DFT results

SnTa, (001)-cut slab, around 11 angstroms thick, outermost tin swapped out for gallium | TM | DOS within ~0.2 eV of E_F 0.585 states/eV per atom